Calculated properties

Within DFT-PBEsol, orthorhombic ordered InP0.25Sb0.75 (space group Pmm2) is found to have a unit cell volume of 257.1 Å³ and a number of atoms in the cell of 8.

Within DFT (r2SCAN), tetragonal HgBeGe2As4 (space group I-42m) is found to have a conventional cell volume (Z = 2) of 358.0 Å³ and a volume per atom of 22.38 Å³.

Within DFT (r2SCAN), tetragonal AgHf2 (space group I4/mmm) is found to have a unit cell volume (6 atoms) of 122.7 Å³.

Within vdW-DF2, cubic Al2FeTi (space group F-43m) is found to have a volume of the unit cell (16 atoms) of 224.7 Å³ and a volume per atom of 14.05 Å³.

Within DFT-PBEsol, hexagonal GaRuU (space group P-62m) is found to have a cell volume V (9 atoms) of 157.2 Å³.

Within DFT (r2SCAN), monoclinic Ir2BaSb2 (space group P21/m) is found to have a unit cell volume of 232.5 Å³ and a number of formula units Z of 2.

Ni4Ta2O9 (space group Pbcn) was studied in r²SCAN+U, where its cell volume V (60 atoms) equals 637.8 Å³.

Within DFT-PBEsol, Nb3MnFe2 (space group P4/mmm) is found to have a conventional cell volume of 83.54 Å³, a number of atoms in the cell of 6 and a volume per atom of 13.92 Å³.

La6Zn4AlSi (space group I4/mmm) was studied in DFT-PBEsol, where its unit cell volume (24 atoms) equals 602.1 Å³ and its volume per atom equals 25.09 Å³.

tetragonal Co2ZrP2 (space group I4/mmm) was studied in BLYP, where its unit cell volume equals 135.5 Å³ and its number of formula units Z equals 2.

tetragonal TiThO4 (space group I41/amd) was studied in hybrid DFT (HSE06), where its unit-cell volume equals 355.0 Å³, its number of formula units Z equals 4 and its volume per atom equals 14.79 Å³.

Within DFT (r2SCAN), monoclinic ordered Zr0.75Ti0.25CoGe (space group Cm) is found to have a unit-cell volume of 366.0 Å³ and a number of atoms in the cell of 24.